GGA-PBE gives wurtzite-stannite Cu2MgSiSe4 a formation enthalpy of -0.53 eV atom⁻¹.